First-principles data

Crystal	Space group	Functional	Result
zinc-blende ZnS	F-43m	r²SCAN	cell volume V (8 atoms) 156.6 Å³; volume per atom 19.57 Å³
Sr3NCl3	Pm-3m	r²SCAN+rVV10	cell volume V 184.5 Å³; number of atoms in the cell 7